{"formula": "CrGa2", "sg": "P6/mmm", "xc": "PBEsol", "net spin moment [μB per atom]": 0.9}
{"formula": "YRhPd4", "sg": "Cmmm", "xc": "r²SCAN", "yttrium electric field gradient (Vzz) [×10²¹ V/m²]": 8.10, "EFG asymmetry (Y)": 0.19, "rhodium electric field gradient (Vzz) [×10²¹ V/m²]": 2.60, "EFG asymmetry (Rh)": 0.38}
{"formula": "BaPt(BO3)2", "sg": "R-3", "case": "absolute temperature 600 K", "xc": "r²SCAN", "phonon thermal conductivity (κph) [W/m-K]": 3.6, "isotopically pure lattice thermal conductivity [W/m-K]": 3.6, "phonon thermal conductivity for a grain size of 100 nm [W/m-K]": 2.7, "lattice component of thermal diffusivity [mm²/s]": 1.3, "ρc_v [MJ/(m³ K)]": 2.81, "heat-capacity-weighted anharmonic phonon linewidth as a percentage of frequency": 3.0}
{"formula": "MgCdSTe", "sg": "Pmm2", "case": "-4.5% biaxial strain in the (001) plane, other dimensions held", "xc": "HSE06", "calculated minimum vertical band gap [eV]": 2.001}
{"formula": "Nb3Ir", "sg": "Pm-3n", "xc": "r2SCAN+rVV10", "E_form [eV/atom]": -0.5}
{"formula": "Ba8Al10O5(BO3)12", "sg": "P-1", "case": "H(i) center, in the growth environment that most promotes this defect", "xc": "r2SCAN with HSE06 band edges", "defect formation energy at mid-gap [eV]": 1.11}
{"formula": "HfZrCN", "sg": "R3m", "xc": "rev-vdW-DF2", "near-Fermi-level density of states (DOS, window half-width ≈ 0.2 eV) [states/eV per atom]": 0.242, "average Fermi velocity [10⁵ m/s]": 8.497}
{"formula": "LuNiGa2", "sg": "Cmcm", "xc": "r²SCAN", "bulk resistivity times mean free path along the axis where the product is largest [×10⁻¹⁶ Ω m²]": 22.0}
{"formula": "Ca2Ge3F15", "sg": "P1", "case": "gap: G0W0", "xc": "the Bethe-Salpeter equation (on r2SCAN's bands)", "S1 exciton binding energy (BSE) [eV]": 1.869, "total oscillator strength of the first bright excitonic transition [per nm³]": 0.92, "oscillator strength of the first bright exciton along its strongest polarization direction [per nm³]": 2.7, "exciton singlet–triplet splitting [meV]": 1510.5}
{"formula": "C6H14N4O6", "sg": "P21/c", "case": "+3% (100) biaxial strain", "xc": "LDA", "remark": "doubtful", "reciprocal of the direction-averaged inverse hole effective mass [m_e]": 5.865}
{"formula": "FeRuTe4", "sg": "P2/m", "case": "at 600 K", "xc": "r²SCAN", "a-axis phonon thermal conductivity κph [W/m-K]": 8.9, "lattice contribution to the b-axis thermal conductivity [W/m-K]": 9.6, "κph ∥ c [W/m-K]": 8.2}
{"formula": "AgNCO", "sg": "R-3", "case": "4 GPa", "xc": "r²SCAN", "low-frequency dielectric constant": 6}
{"formula": "Fe5Pt", "sg": "Cmmm", "xc": "r²SCAN", "L*": 80, "color coordinate a*": 1, "b*": 5, "C*ab": 5}
{"formula": "BaSr3O4", "sg": "Cmmm", "case": "V(Sr) center, defect at 4f (0.25, 0.25, 0.5), synthesis conditions under which it forms most readily", "xc": "r2SCAN with HSE06 band edges", "remark": "further charges may be stable", "E_f(q = -1, EF = E_VBM) [eV]": 3.28, "E_f(q = -2, EF = E_VBM) [eV]": 4.35}
{"formula": "VW2Mo3", "sg": "Cmmm", "xc": "r²SCAN", "modulus of elasticity in shear [GPa]": 127, "Young's modulus of elasticity [GPa]": 331, "Poisson ratio (ν)": 0.30, "ρ_calc [g cm⁻³]": 12.8, "inverse volume compressibility [GPa]": 276, "elastic anisotropy (universal index)": 0.22}
{"formula": "wolframite-type zinc tungstate", "xc": "derived from HSE06, and from the study of self-trapping (r2SCAN+rVV10, with the carrier's self-interaction removed)", "calculated energy gap minus the level depth of the self-trapped hole polaron [eV]": 2.99}